Computed values

compound  space group  case  functional  calculated band gap [eV]
Na2Cu2Si4O11  P-1  -  HSE06  4.45
RhLaF6  No. 148  -  HSE06  4.50
InAlO3  Pnma  -  HSE06  4.13
chalcopyrite ZnSiSb2  -  -0.5% biaxial strain in the (100) plane  r²SCAN  0.82